{"compound": "Y2GaSb", "space_group": "Cmcm", "method": "r2SCAN+rVV10", "electrons per atom (filled shells, Sb 5s)": 1.5, "band centre from the Fermi level (filled shells, Sb 5s) [eV]": -9.36, "electrons per atom (filled shells, Sb 5p)": 3.9, "band centre from the Fermi level (filled shells, Sb 5p) [eV]": -2.49}